Computed values

Compound, Space group, Method, Result
Co3AuGa2, Pmma, r²SCAN, cell volume V (12 atoms) 158.0 Å³; volume per atom 13.17 Å³
Zr8AgAl2Pb4N4, Pmm2, r²SCAN, cell volume (Z = 1) 367.8 Å³
lithium metathiogermanate, Cmc21, r²SCAN, cell volume (Z = 4) 488.3 Å³
epsilon-FeSi, P213, PBE0, unit cell volume (8 atoms) 90.80 Å³
GePb9, R3m, r²SCAN, cell volume (hexagonal axes) 1199 Å³; number of formula units Z 3
zirconium silicate, P2/c, r²SCAN, volume of the unit cell 115.6 Å³; number of formula units Z 2; volume per atom 9.630 Å³
Zr4Ti4SiGe3, I4mm, LDA, unit-cell volume 412.2 Å³; number of formula units Z 2
VSnS2Se2, P-3m1, rev-vdW-DF2, conventional cell volume 130.0 Å³; number of atoms in the cell 6
LuWO4, Cmmm, GGA-PBEsol, unit-cell volume 149.2 Å³; number of formula units Z 2
Ga5As4Sb, Cm, GFN1-xTB (tight binding), unit cell volume 499.9 Å³; number of formula units Z 2
AlNi, P4/mmm, GGA-PBEsol, unit cell volume 23.44 Å³; number of formula units Z 1; volume per atom 11.72 Å³
PtHgF6, R-3, r²SCAN, cell volume (hexagonal axes) 338.8 Å³; number of atoms in the cell 24